First-principles data

According to DFT-r2SCAN, the (11-20) surface of Zr5Ir3 [P6122] has a work function Φ of 3.3 eV.
According to DFT-PBEsol, the (10-10) surface of LaRhIn [P-62m] (6.5 Å film) has a work function Φ of 2.9 eV.
At the DFT-r2SCAN level, the (100) surface of HgZn3 [Pm-3m] shows a work function Φ of 4.0 eV.
According to r²SCAN+rVV10, a La₃P₂S(1 0 5) slab [Immm, orthorhombic] has a work function Φ of 2.7 eV.
According to HSE03, a C40 titanium disilicide(0001) slab (slab thickness = 4.4 Å) has a work function Φ of 3.9 eV. Experimentally, TiSi2 (Fddd) has a work function of 4 eV (approximate mid-value of reported values).
At the DFT-r2SCAN level, a Nb₂Mn₃Al(11-20) slab [P6₃/mmc, hexagonal] shows a work function Φ of 3.9 eV.
According to DFT-r2SCAN, a LaPdAs(10-12) slab [P6₃/mmc, hexagonal] has a work function Φ of 3.3 eV.
At the HSEsol level, a CaNi₄Sn₂(1 0 1) slab [I4/mcm, tetragonal] (slab thickness = 13.6 Å) shows a work function Φ of 4.0 eV.
At the DFT-r2SCAN level, a TbRuB₂(0 0 1) slab [Pnma, orthorhombic] (terminated by Ru over Tb) shows a work function Φ of 3.0 eV.
According to DFT-r2SCAN, a 2D sheet of CrBiS₄ has a work function Φ of 6.6 eV.
According to r²SCAN+rVV10, a Ba₆Bi₃O(0 1 0) slab [Cmc2₁, orthorhombic] (terminated by 2 Ba over Ba and 2 Bi) has a work function Φ of 2.1 eV.
According to DFT-r2SCAN, a quadruple perovskite AgCu₃V₄O₁₂(1 1 0) slab (terminated by 2 O over Cu₂V₂O₂) has a work function Φ of 5.7 eV.
At the DFT-r2SCAN level, the (110) surface of Ti2CoZn [P4/mmm] (4.2 Å film) shows a work function Φ of 4.3 eV.
At the HSE03 level, a CoNi₂Sn₄(1 1 0) slab [C2/m, monoclinic] (slab thickness = 3.8 Å) shows a work function Φ of 4.5 eV.
At the DFT-r2SCAN level, a Ni₃GaTe₂(0001) slab [P6₃/mmc, hexagonal] (nonmagnetic calculation) shows a work function Φ of 4.4 eV.
At the DFT-r2SCAN level, a Co₅Al₆(1 0 0) slab [Immm, orthorhombic] (terminated by Co₅Al₆ over Co₅Al₆) shows a work function Φ of 4.7 eV.
According to r²SCAN+SOC, a TiFeCoGa(1 1 0) slab [F-43m, cubic] (slab thickness = 4.1 Å) (remark: doubtful) has a work function Φ of 4.2 eV.
At the DFT-PBEsol level, a Ru₂CoAl₂(0 0 1) slab [I4/mmm, tetragonal] (slab thickness = 14.0 Å) shows a work function Φ of 3.3 eV.
According to MS1, a BaPt₂Al₂(1 0 0) slab [P4/nmm, tetragonal] (slab thickness = 6.6 Å) has a work function Φ of 3.4 eV.
According to DFT-r2SCAN, a Sc₃ZrSn₂C₂(0001) slab [P3m1, trigonal] (terminated by Sn over Sc, C and Zr) has a work function Φ of 4.9 eV.
According to DFT-r2SCAN, the (110) surface of Sc2PtPd [Fm-3m] (9.2 Å film) has a work function Φ of 3.7 eV.
At the DFT-HSE06 level, the (110) surface of YbPdBi [F-43m] (7.0 Å film) shows a work function Φ of 3.8 eV.
At the r²SCAN+SOC level, a Ru₂AgCu₃(1 1 0) slab [Amm2, orthorhombic] (slab thickness = 4.4 Å) shows a work function Φ of 4.8 eV.
According to DFT-r2SCAN, an Y₆PdZn₅(0 0 1) slab [Immm, orthorhombic] (terminated by Y₂Zn₂ over Y₂PdZn) has a work function Φ of 3.6 eV.